Compound; Symmetry; System; Theory; Atomic volume [Å³ per atom]
GeSSe; P3m1; -; rVV10; 22.1
CuSc3O5; P-1; -; DFT-r2SCAN; 12.5
Ba2SrCu3O6; C2/m; +1.6% biaxial strain in the (100) plane; DFT-PBEsol; 14.4
Sc2HfZr2Co2; P1; -; DFT-r2SCAN; 19.4
C15H16IN3O5; P-1; -; r2SCAN+rVV10; 9.9
Rh5Cd; P4/mmm; +2.4% uniaxial strain parallel to [110]; PET-OMAD-S (machine-learned potential); 14.4
Hf3Nb3Sn2; R32; 1/1 superlattice; r2SCAN+D3(BJ)-ATM; 19.9
Sr5SnGe2; I4/mcm; -; DFT-r2SCAN; 34.5